DFT results

[r2SCAN+rVV10] Na2PaSnTe4 (P2/m, #10): computed band gap = 0.1 eV
[r2SCAN meta-GGA] CaTiSe2 (P-1): computed band gap = 0.1 eV
[HSE06 hybrid DFT] LaZnFeSnO6 (Pc): computed band gap = 3.9 eV
[r2SCAN meta-GGA] MgLa3O (Pm-3m, #221), under uniaxial strain of -1% in the [001] direction: computed band gap = 0.0 eV
[GFN1-xTB (tight binding)] W2ZrS5Te (P3m1, #156) (remark: doubtful: it relaxed to a cell whose proportions differ from the given one's by over 8%): computed band gap = 0.1 eV
[HSE06 hybrid DFT] ordered Bi2Te0.5Se2.5 (P-3m1, #164): computed band gap = 0.9 eV
[HSE06 hybrid DFT] GePo3O8 (Ia-3, #206): computed band gap = 4.8 eV
[HSE06 hybrid DFT] Ga2GeO5 (Pnnm, #58): computed band gap = 4.5 eV
[HSE06 hybrid DFT] Pt2CuSi (P4/mmm), on the lattice of Rh2CuSi: computed band gap = 0.0 eV
[HSE06 hybrid DFT] PdF3 (R-3c): computed band gap = 0.0 eV
[optPBE-vdW] Cd2HgSe3 (Cc, #9): computed band gap = 0.0 eV
[RS-DDH] Cs3K2AuSb2 (R-3m, #166): computed band gap = 1.8 eV
[HSE06 hybrid DFT] Ba3Th2UN6 (C2/m, #12): computed band gap = 0.0 eV
[HSE06 hybrid DFT] Rb4GeTcS6 (P1, #1): computed band gap = 2.0 eV
[HSE06 hybrid DFT] Ca2MnAlSe5 (Cmc21): computed band gap = 0.0 eV
[HSE06 hybrid DFT] LaGaPo2 (R-3m, #166): computed band gap = 0.7 eV